DFT-r2SCAN run on SrIrGa5 in P4/mmm, tetragonal finished: enthalpy of formation = -0.40 eV/atom